| Compound | Space group | Functional | Result |
|---|---|---|---|
| trigonal RbTa8C4Se8 | No. 164 | r²SCAN | unit cell volume 451.7 Å³; number of formula units Z 1 |
| orthorhombic Sc2PAsO8 | No. 65 | r²SCAN | unit-cell volume 241.7 Å³; number of formula units Z 2 |